DFT results

## monoclinic IrSr2Ba (#8)
r2SCAN+rVV10 results
calculated Eg^SOC: 0.00 eV

## CdBeTe2 (I-42d)
r2SCAN and r2SCAN+rVV10 results
ε∞: 7.36
lattice contribution to the permittivity ε_latt: 2.55
index of refraction: 2.71
Δn: 0.088
sub-bandgap reflectance: 0.213
electronic polarizability: 18.0 Å³ per formula unit

## cubic Sn2Ag3Ge3P6 (#217), Fe at an interstitial site
the study of a defect (r2SCAN, against HSE06's band edges) results
ΔHf of the defect at EF = E_VBM + Eg/2 in its most favorable growth limit: 2.79 eV
midgap interstitial formation energy E_form relative to the elemental phase: 1.69 eV

## hexagonal PdTiGe (#189)
r²SCAN results
remark: metallic, and in good metals electrons carry most of the heat
B/G: 2.47
longitudinal wave speed cL: 5.57 km/s
transverse sound velocity: 2.86 km/s
average elastic wave velocity vm: 3.20 km/s
Debye temperature (ΘD): 382 K
minimum lattice contribution to the thermal conductivity: 1.0 W/mK

## monoclinic C14H13N3O (#4)
r2SCAN+rVV10 results
2p-projected electron count per C site in the occupied bands: 2.8
centre of gravity of the occupied C 2p states with respect to the top of the valence band: -4.96 eV
1s-projected electron count per H site in the occupied bands: 0.7
centre of gravity of the occupied H 1s states with respect to the top of the valence band: -5.58 eV
2p-projected electron count per O site in the occupied bands: 4.1
centre of gravity of the occupied O 2p states with respect to the top of the valence band: -4.70 eV

## alpha-MnAs (P63/mmc)
r²SCAN results
3d-projected local density of states at the Fermi level per eV per manganese atom: 0.42
4s-projected local density of states at the Fermi level per eV per arsenic atom: 0.022
4p-projected local density of states at the Fermi level per eV per arsenic atom: 0.29

## orthorhombic PdAg2Cl5 (#63)
r2SCAN+rVV10 results
visible light transmittance of a 10 nm film: 65 %
bandwidth of hyperbolic dispersion: 1.71 eV
average interband contribution to Im(ε) in the 800–2500 nm range: 2.9

## monoclinic Ru2Mo (#12)
r²SCAN results
abs. cross section per particle volume (small sphere in water, 400–700 nm): 6.9 μm²/μm³
abs. cross section per particle volume (small sphere in water, 700–1350 nm): 2.7 μm²/μm³

## Sc4Pt3Ag (R-3m)
r²SCAN results
unscreened Drude plasma energy: 4.83 eV
smallest principal value of unscreened ħω_p: 4.66 eV
lowest plasmon frequency: 12.31 eV
quasi-static Q_LSPR (−ε1/ε2) at 633 nm: 0.77
solar-weighted absorptance of an optically thick sample: 37 %
visible light transmittance of a 10 nm film: 56 %

## hexagonal Cu6Ba2As3 (#189)
r²SCAN results
cell volume per atom: 21.3 Å³/atom

## LiAs3O8 (C2/m)
HSE results
calculated energy gap: 3.17 eV

## orthorhombic TaCu3Te2Se2 (#35), valence-band holes
r2SCAN with spin–orbit coupling results
Seebeck coefficient (1e+18 cm⁻³ doping, 300 K): 399 μV/K
Seebeck coefficient (1e+19 cm⁻³ doping, 300 K): 210 μV/K
Seebeck coefficient (1e+20 cm⁻³ doping, 300 K): 80 μV/K
Seebeck coefficient (1e+21 cm⁻³ doping, 300 K): 54 μV/K

## BaMg4Si3 (P4/mmm)
r2SCAN with spin–orbit coupling results
remark: The undoped crystal's own electrons and holes change the coefficient by 10 μV/K or more up to 10²¹ per cm³ at 300 K, up to 10²¹ at 600 K and up to 10²¹ at 900 K, and the second set's often at heavier doping and lower temperature too. Those values hang on the overlap, and on giving electrons and holes the same relaxation time. r2SCAN can close a real gap. HSE06 gives these bands no gap
intrinsic σ/τ along the a axis at 300 K: 42 ×10¹⁸ per Ω m s
intrinsic σ/τ along the a axis at 600 K: 48 ×10¹⁸ per Ω m s
intrinsic σ/τ along the a axis at 900 K: 56 ×10¹⁸ per Ω m s
intrinsic c-axis conductivity per unit relaxation time (σc/τ) at T = 300 K: 19 ×10¹⁸ per Ω m s
intrinsic c-axis conductivity per unit relaxation time (σc/τ) at T = 600 K: 20 ×10¹⁸ per Ω m s
intrinsic c-axis conductivity per unit relaxation time (σc/τ) at T = 900 K: 23 ×10¹⁸ per Ω m s

## BaMgSn3 (I4mm)
r²SCAN results
N(EF) including spin-orbit coupling: 0.37 per eV per atom

## trigonal CaBa3P2N6 (#164)
r2SCAN with spin–orbit coupling results
valence-band spin splitting: 0.00 meV
k-linear spin-splitting coefficient of the valence band: 0.00 eV Å
conduction-band spin splitting: 0.00 meV
conduction band spin splitting parameter αc: 0.00 eV Å

## ZnSnSb2 (110)/HgCdTe2 (100) [zincblende (110)] stack, coincidence cell 2
r2SCAN+rVV10 results
remark: not checked against measurements
barrier height for holes going from ZnSnSb2 to HgCdTe2: 0.51 eV
barrier height for electrons going from HgCdTe2 to ZnSnSb2: 0.52 eV

## orthorhombic TaHfMg (#67)
r²SCAN results
reflectivity (450 nm): 56 %
reflectivity (550 nm): 61 %
reflectivity (633 nm): 62 %
reflectivity (650 nm): 62 %

## tetragonal ZnCdGe2P4 (#82)
r²SCAN results
remark: without LO-TO splitting
maximum zone-center phonon frequency (no LO-TO splitting): 392 1/cm

## Fe5Si (Cmmm)
PET-OMat-S (machine-learned potential) results
remark: without LO-TO splitting
maximum zone-center phonon frequency (no LO-TO splitting): 341 1/cm

## orthorhombic AuPd (#51)
r²SCAN results
transverse wave speed cT in a polycrystalline solid: 1.653 km/s
Debye temperature derived from elastic moduli: 219.3 K

## LaNiPdAs2 (I-4m2)
r²SCAN results
min. optical phonon freq. at Γ (imag. as negative): -26.59 1/cm

## wurtzite AlN (P63mc), Zn on Al's site next to a vacancy of Al
r²SCAN results
remark: Zn_Al–v_Al can rearrange into a lower defect; v_Al can rearrange into a lower defect
association energy (Zn_{Al}^-1 + V_{Al}^0 ⇌ (Zn_{Al}-V_{Al})^-1, > 0 is attractive): 0.02 eV
association energy (Zn_{Al}^-1 + V_{Al}^-1 ⇌ (Zn_{Al}-V_{Al})^-2, > 0 is attractive): -0.30 eV
association energy (Zn_{Al}^-1 + V_{Al}^-2 ⇌ (Zn_{Al}-V_{Al})^-3, > 0 is attractive): -0.82 eV

## Se0.61Ge0.39 glass
r2SCAN+D3 results
remark: a learned potential made the glass
ΔEf: -0.180 eV/atom

## cubic InLa12Si6 (#204)
r²SCAN results
first-neighbor distance r(Si–Si): 2.35 Å
closest La–Si contact distance: 3.00 Å
closest La–In contact distance: 3.74 Å

## orthorhombic TlSO3F (#62)
HSE results
calculated smallest direct gap: 6.25 eV
calculated Eg^SOC: 5.87 eV
calculated density: 4.78 g/cm3
decomposition energy ΔEd (compound minus competing phases): -77 meV per atom

## monoclinic AlBi2Te2BrCl4 (#15)
r2SCAN shifted to the HSE06 gap with spin–orbit coupling results
calculated E_onset − Eg: 0.42 eV
absorption threshold for vertical transitions at α = 10 μm⁻¹: 1.70 eV
coefficient of direct absorption for 589 nm light: 11 per μm
limiting efficiency of a 0.5-micrometre-thick solar cell based on the direct absorption spectrum: 17.5 %

## cubic NbCoSr2O6 (#225)
GGA-PBEsol results
bulk modulus B0: 189 GPa

## orthorhombic SrCuPO4F (#19)
r2SCAN+U results
elastic shear modulus: 37 GPa
Young's modulus: 98 GPa

## cubic Ti3Zr3N (#227)
r²SCAN results
root-mean-square Fermi speed ⟨v_F²⟩^(1/2): 1.49 10⁵ m/s
plasma frequency along the a axis: 1.52 eV
b-axis plasma frequency: 1.52 eV
ħω_p,c: 1.52 eV

## 1T-ZrS2, F on the S site, in the growth regime where the defect forms most readily
r2SCAN+rVV10 with HSE06 band edges results
remark: further charges may be stable
formation energy in the +1 charge state with the Fermi level at the valence band maximum: -0.59 eV
formation energy in the 0 charge state with the Fermi level at the valence band maximum: 1.07 eV

## tetragonal IrRhCa (#91)
r²SCAN results
bulk modulus B0: 155 GPa

## orthorhombic CrRb2Br4Cl2 (#67)
r2SCAN+U+rVV10 results
Cr-site Vzz: -2.93 ×10²¹ V/m²
asymmetry parameter of the electric field gradient at Cr: 0.01
absolute value of eQV_zz/h at the chromium nucleus: 10.6 MHz
position of the highest-frequency peak in the chromium NQR spectrum: 5.31 MHz
Cl-site Vzz: 11.4 ×10²¹ V/m²
asymmetry parameter of the electric field gradient at Cl: 0.02